1. Bi₄Se₄IBr₃ (space group Pm, monoclinic): rev-vdW-DF2 volume of the conventional unit cell (12 atoms) 381.0 Å³
2. BaSnN₂ (space group I-42d, tetragonal): rev-vdW-DF2 volume of the conventional unit cell (Z = 4) 303.7 Å³
3. MnS (space group Ibam, orthorhombic): r2SCAN volume of the conventional unit cell (24 atoms) 525.6 Å³
4. Sr₂Ir₃Pt (space group R-3m, rhombohedral): r2SCAN volume of the conventional unit cell (hexagonal axes, Z = 3) 345.4 Å³, volume per atom 19.19 Å³
5. Pd₂CuSn₄ (space group C2/m, monoclinic): PBEsol volume of the conventional unit cell (14 atoms) 286.0 Å³, volume per atom 20.43 Å³
6. TiRuAgAl (space group F-43m, cubic): PBE volume of the conventional unit cell (16 atoms) 245.4 Å³, volume per atom 15.34 Å³
7. ordered Mg₀.₅Zn₀.₅O (space group Pmn2₁, orthorhombic): r2SCAN volume of the conventional unit cell 98.58 Å³, number of atoms in the cell 8
8. Ta2NbMo3 (space group R-3m): PET-OMAD-S (machine-learned potential) volume of the conventional unit cell (hexagonal axes) 305.1 Å³, number of formula units Z 3